Na2CoAlO4 (space group P2/c) was studied in DFT (r2SCAN), where its rigidity modulus equals 108 GPa and its elastic modulus equals 262 GPa.

Within r2SCAN+U, Li2FeSiO4 (space group Pmn21) is found to have a rigidity modulus of 48.3 GPa, an elastic modulus of 124 GPa, a negative ratio of transverse to axial strain of 0.29, a mass per unit volume of 3.27 g cm⁻³, a bulk modulus (K) of 93.4 GPa and a universal anisotropy index A^U of 0.34.

Bi2MgInO6 (space group R3, No. 146) was studied in DFT (r2SCAN), where its rigidity modulus equals 51.5 GPa, its elastic modulus equals 135 GPa, its negative ratio of transverse to axial strain equals 0.31, its mass per unit volume equals 8.04 g cm⁻³, its bulk modulus (K) equals 114 GPa and its universal anisotropy index A^U equals 0.18.

Within r2SCAN+rVV10, Y2GeBr2 (space group R-3m, No. 166) is found to have a rigidity modulus of 18.1 GPa, an elastic modulus of 45.1 GPa, a negative ratio of transverse to axial strain of 0.25, a mass per unit volume of 4.75 g cm⁻³, a bulk modulus (K) of 26.2 GPa and a universal anisotropy index A^U of 2.3.

Within DFT (r2SCAN), Ba2RhTaO6 (space group Fm-3m) is found to have a rigidity modulus of 103 GPa and an elastic modulus of 259 GPa.

YAg2SnS4 (space group P2/m, No. 10) was studied in DFT (r2SCAN), where its rigidity modulus equals 23.4 GPa, its elastic modulus equals 63.4 GPa, its negative ratio of transverse to axial strain equals 0.35, its mass per unit volume equals 5.45 g cm⁻³, its bulk modulus (K) equals 70.2 GPa and its universal anisotropy index A^U equals 0.62.

Within DFT (r2SCAN), CaFeN (space group P42/mmc, No. 131) is found to have a rigidity modulus of 60 GPa and an elastic modulus of 150 GPa.

Within DFT (r2SCAN), MnPtGa (space group F-43m, No. 216) is found to have a rigidity modulus of 29 GPa and an elastic modulus of 81 GPa.